DFT results

Formula, Symmetry, Functional, Result
C8H24Cl4N2Pb, Cmc21, r²SCAN+rVV10, mean Bader effective charge QB of N -1.14 e; mean Bader effective charge QB of H 0.13 e; mean Bader effective charge QB of Pb 1.32 e; mean Bader effective charge QB of C 0.08 e; mean Bader effective charge QB of Cl -0.73 e
Pr₅Mg₄₁, I4/m, r²SCAN, mean Bader effective charge QB of Pr 1.00 e; mean Bader effective charge QB of Mg -0.05 e
MgAs₂, P2₁/c, r²SCAN+rVV10, mean Bader effective charge QB of Mg 1.58 e; mean Bader effective charge QB of As -0.79 e
LaC, C2/m, r²SCAN, mean Bader effective charge QB of La 1.32 e; mean Bader effective charge QB of C -1.32 e
C7H17CoF3N5O6S, P21, r²SCAN+rVV10, mean Bader effective charge QB of Co 1.32 e; mean Bader effective charge QB of C 0.90 e; mean Bader effective charge QB of O -1.32 e; mean Bader effective charge QB of N -1.13 e; mean Bader effective charge QB of H 0.26 e; mean Bader effective charge QB of S 3.51 e
Zr₄NbGa₃, I4/mcm, r²SCAN, mean Bader effective charge QB of Zr 1.10 e; mean Bader effective charge QB of Nb 0.24 e; mean Bader effective charge QB of Ga -1.54 e
SrRh₃P₂, C2/m, r²SCAN, mean Bader effective charge QB of Sr 1.36 e; mean Bader effective charge QB of Rh -0.21 e; mean Bader effective charge QB of P -0.37 e
NaFeO₂ (sodium ferrite), Pna2₁, r²SCAN+U, mean Bader effective charge QB of Na 0.87 e; mean Bader effective charge QB of Fe 1.78 e; mean Bader effective charge QB of O -1.33 e
Ta₃O₆N, Cm, r²SCAN, mean Bader effective charge QB of Ta 2.99 e; mean Bader effective charge QB of O -1.22 e; mean Bader effective charge QB of N -1.64 e
Heusler TiMnCo2, Fm-3m, r²SCAN, mean Bader effective charge QB of Ti 1.39 e; mean Bader effective charge QB of Mn 0.28 e; mean Bader effective charge QB of Co -0.83 e
Sc5Co2Ir, I4/mcm, r²SCAN, mean Bader effective charge QB of Sc 1.41 e; mean Bader effective charge QB of Co -1.89 e; mean Bader effective charge QB of Ir -3.29 e
ZrNiCuAl, P6₃mc, r²SCAN, mean Bader effective charge QB of Zr 1.60 e; mean Bader effective charge QB of Ni -1.78 e; mean Bader effective charge QB of Cu -1.25 e; mean Bader effective charge QB of Al 1.43 e
MnAgZn₆, P4/mmm, r²SCAN, mean Bader effective charge QB of Mn 0.42 e; mean Bader effective charge QB of Ag -0.37 e; mean Bader effective charge QB of Zn -0.01 e
Mn₂Al₃, P4₁32, r²SCAN, mean Bader effective charge QB of Mn -0.68 e; mean Bader effective charge QB of Al 0.45 e
Ti₂CrIr₂AgAl₂, P4̄m2, r²SCAN, mean Bader effective charge QB of Ti 1.43 e; mean Bader effective charge QB of Cr 0.09 e; mean Bader effective charge QB of Ir -2.87 e; mean Bader effective charge QB of Ag -0.74 e; mean Bader effective charge QB of Al 1.77 e
In₃Se₄, C2/m, r²SCAN+rVV10, mean Bader effective charge QB of In 1.12 e; mean Bader effective charge QB of Se -0.84 e